CsAgCu2Te2 in P-1 by r2SCAN+rVV10 => cell volume 317.9 Å³, number of atoms in the cell 12
NiCuAl in P3m1 by PBE => conventional cell volume (3 atoms) 37.72 Å³, volume per atom 12.57 Å³
ZnCd5S6 in P31m by PBEsol => unit-cell volume 285.4 Å³, number of formula units Z 1, volume per atom 23.78 Å³
Sc3InAlN5 in Cm by PET-OMAD-S+D3(BJ) (machine-learned potential) => unit cell volume 212.6 Å³, number of atoms in the cell 20
CdPbSb2As4P8 in Pnma by r²SCAN => unit cell volume 1617 Å³, number of formula units Z 4, volume per atom 25.27 Å³
Re2MoO9 in Cmmm by MACE-MPA-0 (machine-learned potential) => volume of the unit cell 366.2 Å³, number of atoms in the cell 24, volume per atom 15.26 Å³
Ti6GaC in R-3 by PBEsol => cell volume (hexagonal axes) 362.4 Å³, number of atoms in the cell 24
zinc blende TaC by LAK => volume of the unit cell (8 atoms) 114.1 Å³, volume per atom 14.27 Å³
HfZr2Rh3 in Immm by PBEsol => conventional cell volume 209.6 Å³, number of atoms in the cell 12
Al4BiAsSb2 in R3m by PBEsol => unit cell volume (hexagonal axes) 676.6 Å³, number of formula units Z 3
Cu4Al4TeSe3S4 in P1 by r²SCAN => unit cell volume 328.8 Å³, number of atoms in the cell 16
KAgO in Cmme by r2SCAN+rVV10 => unit-cell volume (Z = 4) 233.0 Å³
KSc3Te4 in P-3m1 by r2SCAN+rVV10 => unit-cell volume 230.6 Å³, number of formula units Z 1
Mn2CrS3 in C2/c by r²SCAN => cell volume V 401.8 Å³, number of formula units Z 4
LaBiO4 in I41/a by PBEsol => volume of the conventional unit cell 352.1 Å³, number of formula units Z 4, volume per atom 14.67 Å³
ZrSi7C8 in P3m1 by SevenNet-0 (machine-learned potential) => unit cell volume (Z = 1) 178.5 Å³, volume per atom 11.16 Å³